Crystal; Space group; System; Method; Remark; Result; experiment
CuYOSe; P4/nmm; (001) surface plane; r2SCAN+rVV10; may be polar; surface energy γ 1.82 J/m^2; -
WMo3; P4/mmm; -; GGA-PBE; -; "electronic density of states near the Fermi level (within about 0.2 eV) 0.542 states/eV per atom; avg. Fermi velocity vF 4.799 10⁵ m/s"; -
Tl2BiSbS4; Cm; -; r²SCAN; -; "crystal density 6.59 g/cc; cohesive energy 3.04 eV atom⁻¹"; -
NbHfC₂; P3̄m1; -; GGA-PBEsol; -; "crystal density 10.02 g/cc; avg. NN distance rNN 2.294 Å; a 3.177 Å; lattice parameter c 5.599 Å; ⟨d⟩ from the Hf site to its 6 NNs 2.334 Å"; -
ZrTe₂; P3̄m1; 2D slab, layer count 1; PBE+D3(BJ); -; cleavage energy Ecl 0.57 J/m^2; -
0.92-micrometre layer of Ga₄As₃P containing 1 × 10¹⁵ dopant atoms per cubic centimetre; -; -; GGA-PBEsol; -; mixing energy relative to the binary end members 6.2 meV atom⁻¹; -
Mo₃Ag; P4/mmm; -; PET-OMat-S (machine-learned potential); -; "shear modulus (VRH average) 54.77 GPa; VRH-averaged elastic modulus E 147.5 GPa; single-crystal elastic constant C11 187.6 GPa; single-crystal elastic constant C12 151.9 GPa; single-crystal elastic constant C13 139.8 GPa; single-crystal elastic constant C33 199.7 GPa"; -
BiPdBa; P6₃/mmc; -; r²SCAN; -; bulk resistivity at room temperature 46.8 micro-ohm cm; -
V₂BeF₆; P2₁; -; r2SCAN+U; -; crystal density 3.54 g/cc; -
Y₂CeAs₃; P3̄m1; -; r²SCAN; -; ΔHf -1.79 eV atom⁻¹; -
NbLi₂NaSe₄; P1̄; -; r2SCAN+rVV10; -; net spin moment 0.00 μ_B/atom; -
Ta3VO10; Pm; N substituting for O (site 2 of 10), 10% N; r²SCAN; -; net magnetic moment of the simulation cell (spin only) 1 μB; -
Pd₃SrGe₂; P6/mmm; -; r²SCAN; -; "crystal density 8.11 g/cc; cohesive energy 4.30 eV atom⁻¹; density of states at the Fermi level 0.46 per eV per atom"; -
ZrRb₂Br₆; Fm3̄m; -; r²SCAN; -; high-frequency dielectric constant 3.41; -
Co₃Fe₂Ca; P6/mmm; -; GGA-PBE; -; net spin moment 1.60 μ_B/atom; -
alpha-Li₃BN₂; -; -; HSE; -; "computed minimum vertical gap between the valence and conduction bands 5.25 eV; crystal density 1.79 g/cc; energy above the lowest-energy combination of other phases -169 meV atom⁻¹"; Li3BN2 (α, tetragonal, P42212): density = 1.75 g/cm³ (experimental density)
ZnCsF₃; P6₃/mmc; temperature: 300; Boltzmann equation in r2SCAN; -; average κL at 300 K (BTE, r2SCAN) 2.21 W m⁻¹ K⁻¹; -
Ba2AgPI2; P63/mmc; -; an independent-particle absorption spectrum (r2SCAN+rVV10, shifted to HSE06's gap); -; "refractive-index anisotropy at 589 nm 0.408; 589 nm refractive index 2.69; computed optical absorption edge minus bandgap 0.00 eV"; -
K₃B₆O₁₀Cl; R3m; start: r²SCAN; G0W0@r2SCAN; -; "lowest direct Eg^QP (G0W0 from r2SCAN) 9.01 eV; direct QP gap minus fundamental QP gap (G_0W_0 from r2SCAN) 0.06 eV"; -
EuOs2Si2; I4/mmm; -; r²SCAN; -; ΔHf -0.63 eV atom⁻¹; -
Mg₅CaP₄; P3̄m1; -; HSE; -; net spin moment 0.00 μ_B/atom; -
KGaI2Br2; Cc; -; r2SCAN, static, by perturbation theory; -; "d_powder(ω = 0) 4.96 pm/V; static SHG coefficient d for parallel polarizations in the optimal direction 7.63 pm/V"; -
Ga₂BeTe₄; I4̄; -; r²SCAN; -; electron mobility at n = 10¹⁹ cm⁻³ and 300 K (AMSET) 134 cm²/Vs; -
Mg–As center in Ga₃₂In₄N₃₆; -; -; VASP (PBE+U); -; "trap level above the valence band edge 0.8492 eV; log₁₀ of the hole capture constant cp -8.97 cm³/s; temperature of the DLTS peak 429 K; radiative electron capture rate constant 0.410 10⁻¹³ cm³/s"; -
BeAs2O6; P-31m; -; r²SCAN; -; "crystal density 5.35 g/cc; energy above the lowest-energy combination of other phases 182 meV atom⁻¹; cohesive energy 4.40 eV atom⁻¹"; -
MnBeCl₄; Pc; -; r2SCAN+U; -; computed E_gap 5.04 eV; -
VCrRa₂O₆; Fm3̄m; -; r2SCAN+U; -; magnetic polarization J 0.00 T; -
AlTi₂C MAX phase; -; ε_biax = +1.5% in the (0001) plane, all other strains zero; SevenNet-l3i5 (machine-learned potential); -; "strain energy per atom 6.366 meV atom⁻¹; mean in-plane stress (negative in compression) 4.694 GPa"; -
FeV2O4; I41/amd; -; r²SCAN; -; "maximum local magnetic moment 3.47 μB; magnetic polarization J 0.00 T; absolute DOS spin polarization at EF 100 %"; FeV2O4 (spinel, Fd-3m): saturation moment per atom = 0.151 μB
WO₂; -; 2D slab; r²SCAN; -; electron affinity 5.04 eV; -
Mg₃Dy; Fm3̄m; -; GGA-PBE; -; "crystal density 3.99 g/cc; energy above the lowest-energy combination of other phases -15 meV atom⁻¹; density of states at the Fermi level 0.52 per eV per atom"; -
Mg₂TmPm; Fm3̄m; -; PBEsol, Reuss's bound at 300 K; -; BR (300 K, PBEsol) 41 GPa; -